Simulation summary

| compound | space group | method | unit cell volume (Z = 4) [Å³] | volume per atom [Å³] |
|---|---|---|---|---|
| NdYSc2O6 | P42/nmc | r²SCAN | 509.6 | 12.74 |